At the SevenNet-0 (machine-learned potential) level, Sr3Ga2O6 (I4/mmm) shows a formation enthalpy of -2.43 eV per atom.

According to LDA, rhombohedral Sr₂CuAl (R3m, No. 160) (remark: doubtful) has an average Fermi velocity of 2.743 10⁵ m/s.

According to HSE06+BSE, trigonal AgSnGaF₆ (P3, No. 143) (-1.5% biaxial strain in the (0001) plane) has a binding energy Eb of the lowest-energy direct exciton of 2.355 eV, a lowest dipole-allowed exciton energy of 4.529 eV and a BSE refractive index at 589 nm of 1.866.

According to r2SCAN+rVV10, SmYbSe3 (Cmcm) (remark: 4f moments left out) has a d ln M/d ln V of -0.47 and an incompressibility K of 66.9 GPa.